The (20-21) surface of BaIr2P2 [P3221] was studied in r2SCAN (remark: may be polar), where its surface energy per unit area equals 1.08 J/m².
Within r2SCAN, the (331) face of cubic ordered GaSb0.125As0.875 [No. 216] (remark: may be polar) is found to have a surface energy per unit area of 0.85 J/m².
The (211) surface of Cs3KGe [I-43m] was studied in r2SCAN, where its surface energy per unit area equals 0.11 J/m².
Within r2SCAN, the (20-3) surface of Ti2TcO6 [C2/m] is found to have a surface energy per unit area of 0.83 J/m².